Computed values

Q: What does r²SCAN give for CuTmAs$_{2}$ in P4/nmm, tetragonal?
A: The superconducting gap Δ neglecting 4f magnetic moments is 0.073 meV, the relative spread of the superconducting gap, neglecting 4f magnetic moments is 210 %, the λ$_{L}$ (no 4f moments) is 44 nm, the ξ (no 4f moments) is 2200 nm, the electronic heat capacity coefficient renormalised by electron-phonon coupling is 2.4 mJ/(K² mol of formula units) and the D(E$_{F}$) including both spins is 0.17 per eV per atom.